DFT results

C$_{10}$H$_{12}$Sb$_{2}$O$_{4}$ [P$\bar{1}$] was studied in HSE06+D3, where its conventional cell volume (Z = 1) equals 340.4 Å³.

Within PET-MAD-S 1.6 (machine-learned potential), YSn$_{3}$ [Pm$\bar{3}$m] is found to have a conventional cell volume of 103.8 Å³ and a number of atoms in the cell of 4.

NbPd2Al3 [P4/mmm] was studied in PBEsol, where its conventional cell volume (Z = 1) equals 89.04 Å³.

Y$_{5}$N [R$\bar{3}$m] was studied in r2SCAN, where its conventional cell volume (hexagonal axes, 18 atoms) equals 484.9 Å³.

Within PBEsol, rock-salt MgS is found to have a conventional cell volume of 138.9 Å³, a number of atoms in the cell of 8 and a volume per atom of 17.36 Å³.

SnO2 [Fddd] was studied in PBEsol, where its conventional cell volume (Z = 16) equals 1099 Å³.

NbMo$_{2}$CrN$_{4}$ [P2/m] was studied in PBE, where its conventional cell volume (8 atoms) equals 78.76 Å³ and its volume per atom equals 9.844 Å³.

La2Zn3Ge [Pmm2] was studied in r2SCAN, where its conventional cell volume (6 atoms) equals 140.7 Å³.

Hf$_{2}$ZrLiN [P4/mmm] was studied in PBEsol, where its conventional cell volume (Z = 1) equals 85.40 Å³.

Within SevenNet-l3i5 (machine-learned potential), Au$_{4}$GaPb [R3] is found to have a conventional cell volume (hexagonal axes, 18 atoms) of 375.3 Å³.

Within r2SCAN, Pr$_{2}$Fe$_{3}$Co$_{6}$Si$_{9}$ [Cmmm] is found to have a conventional cell volume (Z = 2) of 526.4 Å³.

Sb2N2TeSe [P-1] was studied in HSE06+D3(BJ) (remark: doubtful: the cell isn't fully relaxed), where its conventional cell volume equals 375.0 Å³ and its number of formula units Z equals 2.